First-principles data

hexagonal BaTiO3 in P63/mmc
functional: an independent-particle absorption spectrum (r2SCAN, shifted to HSE06's gap)
birefringence at 589 nm: 0.031
RI at 589 nm: 2.31
calculated blueshift of the optical absorption onset from the electronic band gap: 0.34 eV
measured: refractive index 2.2 (hexagonal, mean index); BaTiO3 (P4mm): size of the birefringence 0.097 (single crystal, at 450 nm)

CuP4S3I in P-1
functional: an independent-particle absorption spectrum (r2SCAN+rVV10, shifted to HSE06's gap)
birefringence at 589 nm: 0.254
RI at 589 nm: 2.64
calculated blueshift of the optical absorption onset from the electronic band gap: 0.20 eV

Sn3Hg3Rb4F18 in C2/m
functional: an independent-particle absorption spectrum (r2SCAN+rVV10, shifted to HSE06's gap)
birefringence at 589 nm: 0.435
RI at 589 nm: 1.78
calculated blueshift of the optical absorption onset from the electronic band gap: 0.03 eV

K2CuGaP2 in Pmmn
functional: an independent-particle absorption spectrum (r2SCAN+rVV10, shifted to HSE06's gap)
birefringence at 589 nm: 1.536
RI at 589 nm: 3.39
calculated blueshift of the optical absorption onset from the electronic band gap: 0.08 eV

Na4Te3 in R-3m
functional: an independent-particle absorption spectrum (r2SCAN+rVV10, shifted to HSE06's gap)
birefringence at 589 nm: 2.698
calculated blueshift of the optical absorption onset from the electronic band gap: 0.53 eV

TeSeO4 in Ima2
functional: an independent-particle absorption spectrum (r2SCAN, shifted to HSE06's gap)
birefringence at 589 nm: 0.326
RI at 589 nm: 2.14
calculated blueshift of the optical absorption onset from the electronic band gap: 0.12 eV

Mg2Li4ON2 in P3m1
functional: an independent-particle absorption spectrum (r2SCAN+rVV10, shifted to HSE06's gap)
birefringence at 589 nm: 0.045
RI at 589 nm: 2.10
calculated blueshift of the optical absorption onset from the electronic band gap: 0.19 eV

Cs2Cd(SeO3)2 in R-3m
functional: an independent-particle absorption spectrum (r2SCAN, shifted to HSE06's gap)
birefringence at 589 nm: 0.126
RI at 589 nm: 1.83
calculated blueshift of the optical absorption onset from the electronic band gap: 0.44 eV

Nb2O5 in P2/m
functional: an independent-particle absorption spectrum (r2SCAN, shifted to HSE06's gap)
birefringence at 589 nm: 0.410
RI at 589 nm: 2.46
calculated blueshift of the optical absorption onset from the electronic band gap: 0.98 eV
measured: Nb2O5 (B, C2/c): refractive index 2.64 (at 632.8 nm)

InScOBr2 in Cmcm
functional: an independent-particle absorption spectrum (r2SCAN+rVV10, shifted to HSE06's gap)
birefringence at 589 nm: 0.112
RI at 589 nm: 2.36
calculated blueshift of the optical absorption onset from the electronic band gap: 0.19 eV

Zn2GeSe2S2 in Fmm2
functional: an independent-particle absorption spectrum (r2SCAN, shifted to HSE06's gap)
birefringence at 589 nm: 0.059
RI at 589 nm: 2.60
calculated blueshift of the optical absorption onset from the electronic band gap: 0.05 eV

W2In2O7 in P-1
functional: an independent-particle absorption spectrum (r2SCAN, shifted to HSE06's gap)
birefringence at 589 nm: 0.722
RI at 589 nm: 2.79
calculated blueshift of the optical absorption onset from the electronic band gap: 0.11 eV